Calculated properties

Crystal	Symmetry	System	Method	Cleavage energy [J/m2]
NaTaOCl4	C2/m	sheet, 1 layer	HSE06+D3	0.15